DFT results

We ran MACE-MPA-0 (machine-learned potential) on rocksalt YBi and found that its unit cell volume is 256.0 Å³ and its number of formula units Z is 4.

We ran GGA-PBEsol on monoclinic Li$_2$In$_2$STe$_3$ in C2, No. 5 and found that its cell volume V is 472.5 Å³, its number of formula units Z is 2 and its volume per atom is 29.53 Å³.

We ran PET-OMat-S (machine-learned potential) on tetragonal Ca$_2$TiS$_2$Se$_2$ in I4/mmm, No. 139 and found that its volume of the conventional unit cell (Z = 2) is 329.4 Å³.

We ran PBE+U on rhombohedral Ag$_7$VO$_6$ in R3, No. 146 and found that its conventional cell volume (hexagonal axes) is 661.1 Å³ and its number of atoms in the cell is 42.